Computed values

Compound & Symmetry & Method & Result \\
\hline
Ni2GaAl & P4/mmm & r2SCAN & electric field gradient Vzz at Ni -0.28 ×10²¹ V/m²; ηQ(Ni) 0.00; absolute value of eQV_zz/h at the nickel nucleus 1.10 MHz; maximum nickel nuclear quadrupole resonance (NQR) frequency 0.550 MHz; electric field gradient Vzz at Ga -1.25 ×10²¹ V/m²; ηQ(Ga) 0.00 \\
Rb4Mg3VF12 & Im-3m & r2SCAN+U & average partial charge on rubidium by Bader partitioning 0.89 e; average partial charge on magnesium by Bader partitioning 1.80 e; average partial charge on vanadium by Bader partitioning 1.62 e; average partial charge on fluorine by Bader partitioning -0.88 e \\